First-principles data

rSCAN gives OPRhY (P4/nmm, tetragonal) a conventional cell volume of 124.0 Å³ and a number of formula units Z of 2.